Simulation summary

La2SiO5(10-1) (P2_1/c)/Nd2O2Se(01-11) (P-3m1) interface | r²SCAN+rVV10 | work of separation: 0.92 J/m² | shortest distance across: 2.39 Å | interface dipole: -0.28 eV
Ag(111) (Fm-3m)/NbB(001) (Cmcm) interface, coincidence cell 2 | r²SCAN+rVV10 | work of separation: 2.29 J/m² | shortest distance across: 2.32 Å | contact potential: 1.02 eV
Li4Ca3Ge2N6 in C2/m | r²SCAN | nearest neighbours (Ge–N): 1.82 Å | nearest neighbours (Li–N): 1.94 Å | nearest neighbours (Ca–N): 2.41 Å
K2CrCl5·H2O in Pnma | r²SCAN+U | bulk over shear modulus: 2.02 | longitudinal sound speed: 3.46 km/s | transverse sound speed: 1.89 km/s | mean sound speed: 2.11 km/s | Debye temperature: 227 K | minimum lattice thermal conductivity: 0.53 W/(m K)
amorphous Ta2O5, P substitutional on O, site average | HSE06 (remark: this method missed its lab check; a learned potential made the glass; only 2 of 6 sites gave a value) | vertical level above valence band (charge +1 to 0): 4.73 eV | vertical level below conduction band (charge +1 to 0): 0.10 eV
Y8P3NS4 in R-3m | r²SCAN | unscreened plasma energy of free electrons: 3.86 eV | least unscreened plasma energy over polarisations: 3.57 eV | lowest plasmon: 1.93 eV | width of clear window above plasmon: 0.00 eV | sunlight absorbed by an opaque piece: 52 % | daylight through a 10 nm film: 84 %
SrSn(010) (Cmcm)/AlO2H(100) (Pnma) interface | r²SCAN+rVV10 | shortest distance across: 2.57 Å | interface dipole: 0.22 eV
Cu4Cd3SnBi4 in P-43m | PET-OMAD-S (machine-learned potential) | formation energy: 0.07 eV per atom
FeP4O11 in P-1 | r²SCAN+U | shear modulus: 29.1 GPa | Young's modulus: 66.5 GPa | Poisson ratio: 0.14 | density: 2.90 g/cm³ | hydrostatic bulk modulus: 30.6 GPa | universal anisotropy index: 0.38
SrPtGe in P2_13, electrons in the conduction band | r²SCAN + SOC (remark: The undoped crystal's own electrons and holes change the coefficient by 10 μV/K or more up to 10²¹ per cm³ at 300 K, up to 10²¹ at 600 K and up to 10²¹ at 900 K, and the second set's often at heavier doping and lower temperature too. Those values, of which some even have their sign reversed, hang on the overlap, and on giving electrons and holes the same relaxation time. HSE06 gives these bands no gap) | Seebeck coefficient at 300 K (doping 1e+18 per cm³): 7 μV/K | Seebeck coefficient at 300 K (doping 1e+19 per cm³): 7 μV/K | Seebeck coefficient at 300 K (doping 1e+20 per cm³): 7 μV/K | Seebeck coefficient at 300 K (doping 1e+21 per cm³): 6 μV/K
TiCrPt6 in P4/mmm | r²SCAN + SOC | orbital moments (spins along c, Cr): 0.057 μB
benitoite-type BaTiGe3O9 | r²SCAN | electron density of states mass: 2.7 m_e | effective density of conduction states at 300 K: 1.1e+20 per cm³ | distance to the next conduction band: 0.04 eV | hole mass: 3.9 m_e | hole density of states mass: 8.5 m_e | effective density of valence states at 300 K: 6.2e+20 per cm³
Y3Si6N11 in P4bm | r²SCAN (remark: signs depend on the cell's orientation) | electrons' part of the Pockels coefficient (r13): -0.60 pm/V | electrons' part of the Pockels coefficient (r33): 0.32 pm/V | electrons' part of the Pockels coefficient (r51): -0.62 pm/V
Hf2Zr2Al3 in P6/mmm, Ti substitutional on Zr, 1/12 substitution | MS-B86bl (remark: doubtful: it includes the strain energy of another functional's geometry) | substitution energy: 0.51 eV
Mn3Pt in P6_3/mmc, (20-21) surface | r²SCAN | work function: 4.37 eV
MgTi2NiIr2Al2 in P-4m2 | r²SCAN | volume: 14.3 Å³ per atom
Cu2ZnGeTe2S2 in C2, electrons in the conduction band | HSE06 + SOC | Seebeck coefficient at 300 K (doping 1e+18 per cm³): -382 μV/K | Seebeck coefficient at 300 K (doping 1e+19 per cm³): -206 μV/K | Seebeck coefficient at 300 K (doping 1e+20 per cm³): -74 μV/K | Seebeck coefficient at 300 K (doping 1e+21 per cm³): -21 μV/K
ScCoGa2 in Pnma | r²SCAN | reflectance (450 nm): 48 % | reflectance (550 nm): 54 % | reflectance (633 nm): 53 % | reflectance (650 nm): 53 %
ZrRuGa in P-62m | r²SCAN | mean Bader basin volume (Zr): 13.6 Å³ | mean Bader basin volume (Ru): 20.2 Å³ | mean Bader basin volume (Ga): 15.6 Å³
Na3PdCr2Se6 in C2/m | r²SCAN | electron effective mass: 1.10 electron masses
YMnO4 in I4_1/amd | r²SCAN+U | elastic constant (C11): 227 GPa | elastic constant (C12): 53.7 GPa | elastic constant (C13): 90.5 GPa | elastic constant (C33): 332 GPa | elastic constant (C44): 52.7 GPa | elastic constant (C66): 16.2 GPa
NaHf3Te6 in C2/m | r²SCAN+rVV10 | density: 7.03 g/cm³ | energy above competing phases: -1 meV/atom | cohesive energy: 4.62 eV/atom | states at Fermi level: 0.34 per eV per atom
Ti2Ni9As in P4/mmm | r²SCAN | resistivity times mean free path along worst axis: 68.3 ×10⁻¹⁶ Ω m²
HfTaMo in Imma | r²SCAN | nearest neighbours (Mo–Mo): 2.65 Å | nearest neighbours (Ta–Mo): 2.71 Å | nearest neighbours (Hf–Mo): 3.14 Å
double perovskite Sr2CaIrO6, T = 300 K | r²SCAN | lattice thermal conductivity: 3.0 W/(m K) | isotopically pure lattice thermal conductivity: 3.0 W/(m K) | lattice thermal conductivity in 100 nm grains: 2.2 W/(m K) | lattice thermal diffusivity: 1.2 mm²/s | isochoric heat capacity: 2.43 MJ/(m³ K) | heat capacity weighted anharmonic linewidth percent of frequency: 2.7
Ti6SnBi in Amm2 | r²SCAN | resistivity times mean free path along worst axis: 39.2 ×10⁻¹⁶ Ω m²
Cs2LaF5 in Cmcm | PBE0 | calculated least direct gap: 8.96 eV | density: 4.43 g/cm³ | energy above competing phases: 11 meV/atom
Sc3PdCu2Al3 in P-62m | r²SCAN | field gradient Vzz (Al): 0.66 ×10²¹ V/m² | field gradient's asymmetry (Al): 0.56 | quadrupole coupling size (Al): 2.33 MHz | highest NQR line (Al): 0.663 MHz
Sr2IrZn3Ga4 in P-4m2 | r²SCAN | nearest neighbours (Ir–Ga): 2.52 Å | nearest neighbours (Zn–Ga): 2.52 Å | nearest neighbours (Sr–Zn): 3.29 Å
Na2CuAs in Cmcm | PBEsol | magnetic moment: 0.00 μB per atom
NiPO4 in Pnma | r²SCAN+U | magnetisation: 0.18 T | spin polarisation at Fermi level: 92 %
HfRh6SiP3 in P-6, (12-31) surface | r²SCAN | surface energy: 1.80 J/m²